First-principles data

orthorhombic GeSi2 [Imm2, orthorhombic] by PBEsol => cell volume V (Z = 4) 250.1 Å³
rhombohedral RbInC2O6 [R-3, rhombohedral] by r2SCAN => cell volume V (hexagonal axes) 423.5 Å³, number of atoms in the cell 30
orthorhombic Ba2MoO5 [P2_12_12_1, orthorhombic] by r²SCAN+U => cell volume V 493.8 Å³, number of atoms in the cell 32
monoclinic W3Al2Si4 [C2, monoclinic] by r2SCAN => cell volume V 250.0 Å³, number of formula units Z 2
trigonal RbCrVI6 [P312, trigonal] by r²SCAN+U+rVV10 => cell volume V 363.1 Å³, number of atoms in the cell 9
BaSrW2O8 [I-4] by PBEsol => cell volume V 374.5 Å³, number of formula units Z 2
LaNi2Si2 [I4/mmm] by LAK => cell volume V (10 atoms) 167.2 Å³
orthorhombic TaNbCTe [Imm2, orthorhombic] by PET-OMAD-S (machine-learned potential) => cell volume V (8 atoms) 129.4 Å³, volume per atom 16.17 Å³